Computed values

lithium hydride (#225), Va$_{\mathrm{H}}$; r2SCAN with HSE06 band edges; emission width at 300 K (hole capture at charge 0): 0.73 eV
ZnSr$_{2}$S$_{3}$ (#62), S$_{\mathrm{Zn}}$; r2SCAN with HSE06 band edges (remark: further charges may be stable); emission width at 300 K (electron capture at charge -1): 0.42 eV
beta-NaFeO2-type magnesium tin nitride, Al$_{\mathrm{Sn}}$; r2SCAN with HSE06 band edges (remark: further charges may be stable); emission width at 300 K (electron capture at charge 0): 0.44 eV
cristobalite-type boron arsenate (#82), F$_{\mathrm{O}}$; r2SCAN with HSE06 band edges (remark: further charges may be stable); emission width at 300 K (hole capture at charge -1): 0.79 eV
aluminum nitride, Al$_{\mathrm{i}}$; r2SCAN with HSE06 band edges; emission width at 300 K (hole capture at charge +2): 0.87 eV
h-boron nitride (#194), S$_{\mathrm{N}}$; hybrid DFT (HSE06); emission width at 300 K (hole capture at charge 0): 0.58 eV
KCa$_{4}$B$_{3}$O$_{9}$ (#40), Va$_{\mathrm{O}}$, on the 4b lattice site at 0.25, 0.03, 0.59; r2SCAN with HSE06 band edges (remark: further charges may be stable); emission width at 300 K (hole capture at charge 0): 0.87 eV
ferroelectric lithium tantalate, Cl$_{\mathrm{O}}$; hybrid DFT (HSE06) (remark: further charges may be stable); emission width at 300 K (hole capture at charge 0): 0.68 eV
ZnCd$_{2}$Se$_{3}$ (#44), Se$_{\mathrm{Cd}}$; r2SCAN+rVV10 with HSE06 band edges; emission width at 300 K (electron capture at charge +1): 0.37 eV
4H-silicon carbide (#186), Sr$_{\mathrm{C}}$, 2a (0, 0, 0.19); DD-RSH-CAM (remark: further charges may be stable); emission width at 300 K (hole capture at charge +2): 0.37 eV
alpha-MoO3 (Pnma), Sb on Mo's site; r2SCAN+rVV10 with HSE06 band edges; emission width at 300 K (hole capture at charge -1): 0.63 eV
antifluorite dimagnesium carbide, Al$_{\mathrm{C}}$; r2SCAN with HSE06 band edges; emission width at 300 K (hole capture at charge -1): 0.34 eV
BaP$_{10}$ (#36), S$_{\mathrm{P}}$, 4a (0, 0.19, 0.58); r2SCAN with HSE06 band edges (remark: further charges may be stable); emission width at 300 K (hole capture at charge -1): 0.33 eV
GaAlP2 (P-4m2), Ga vacancy; r2SCAN with HSE06 band edges (remark: further charges may be stable); emission width at 300 K (hole capture at charge -2): 0.22 eV
ZnTiF6 (R-3), Zn on Ti's site; r2SCAN with HSE06 band edges (remark: further charges may be stable); emission width at 300 K (electron capture at charge -1): 0.70 eV
strontium nitride fluoride (#227), O$_{\mathrm{F}}$; r2SCAN with HSE06 band edges (remark: further charges may be stable); emission width at 300 K (electron capture at charge 0): 0.45 eV
antifluorite sodium sulfide (#225), Ce$_{\mathrm{Na}}$; r2SCAN with HSE06 band edges (remark: further charges may be stable); emission width at 300 K (hole capture at charge +1): 0.35 eV
Sr$_{6}$YAlB$_{6}$O$_{18}$ (#148), Co$_{\mathrm{Y}}$; r2SCAN with HSE06 band edges (remark: further charges may be stable); emission width at 300 K (electron capture at charge 0): 0.76 eV
SrSnTeO6 (P312), N on O's site; r2SCAN with HSE06 band edges; emission width at 300 K (hole capture at charge -1): 0.67 eV
Be$_{2}$Si$_{2}$As$_{3}$P (#5), Va$_{\mathrm{Si}}$; r2SCAN with HSE06 band edges (remark: further charges may be stable); emission width at 300 K (electron capture at charge +1): 0.31 eV
huntite CaMg$_{3}$C$_{4}$O$_{12}$, Va$_{\mathrm{O}}$, 18f site, fractional coordinates 0.01, 0.21, 0.18; r2SCAN with HSE06 band edges (remark: further charges may be stable); emission width at 300 K (electron capture at charge +2): 1.13 eV
Y$_{2}$OS$_{2}$ (#14), Va$_{\mathrm{O}}$; r2SCAN with HSE06 band edges (remark: further charges may be stable); emission width at 300 K (hole capture at charge +1): 0.48 eV
tungsten oxytetrafluoride (#79), F$_{\mathrm{i}}$; r2SCAN+rVV10 with HSE06 band edges; emission width at 300 K (hole capture at charge -1): 0.70 eV
Al4SbAs3 (P-43m), Sb on Al's site; r2SCAN+rVV10 with HSE06 band edges; emission width at 300 K (electron capture at charge +2): 0.27 eV
Bi$_{3}$LaSe$_{6}$ (#11), Sn$_{\mathrm{Bi}}$, Wyck. 2e, frac. coords [0.6, 0.25, 0.15]; r2SCAN+rVV10 with HSE06 band edges; emission width at 300 K (electron capture at charge 0): 0.27 eV
barium antimonate (#162), W$_{\mathrm{Sb}}$; r2SCAN with HSE06 band edges; emission width at 300 K (hole capture at charge 0): 0.62 eV
MgKP$_{3}$O$_{9}$ (#188), N$_{\mathrm{O}}$, 6k site at (0.43, 0.28, 0.25); r2SCAN with HSE06 band edges (remark: further charges may be stable); emission width at 300 K (electron capture at charge 0): 0.82 eV
Cd$_{2}$GeSiP$_{4}$ (#82), Ge$_{\mathrm{Cd}}$, 2a (0, 0, 0); r2SCAN with HSE06 band edges; emission width at 300 K (hole capture at charge 0): 0.31 eV
Ba$_{2}$Sc$_{2}$B$_{4}$O$_{11}$ (#15), Va$_{\mathrm{Ba}}$; r2SCAN with HSE06 band edges (remark: further charges may be stable); emission width at 300 K (electron capture at charge -1): 0.87 eV
YGG (yttrium gallium garnet), Va$_{\mathrm{O}}$; r2SCAN with HSE06 band edges (remark: further charges may be stable); emission width at 300 K (hole capture at charge +1): 0.70 eV
zincblende Ge$_{0.5}$Si$_{0.5}$, Co$_{\mathrm{Ge}}$; r2SCAN with HSE06 band edges; emission width at 300 K (electron capture at charge 0): 0.30 eV
WO$_{8}$P$_{2}$ (#12), N$_{\mathrm{O}}$, 4i Wyckoff site with reduced coordinates (0.37, 0, 0.19); r2SCAN+rVV10 with HSE06 band edges; emission width at 300 K (electron capture at charge 0): 0.76 eV